When YPb2 in Cmcm (-0.75% equibiaxial strain in (100)) is calculated with r²SCAN, the lowest Γ-point phonon frequency excluding acoustic modes (imaginary reported as negative) is 35.82 cm^-1. When the (11-1) surface of LaCuS2 in P21/c (ending in S over Cu, from the bulk band edges) is calculated with HSE06, the valence band maximum below the vacuum level is 5.47 eV. When La2Fe3IrGe4 in P-4m2 is calculated with r²SCAN, the N(E_F) is 0.39 per eV per atom. We ran r²SCAN on K4GdNp3O12 in Im-3m and found that its splitting between the top valence band and the next same-spin band is 0.40 eV.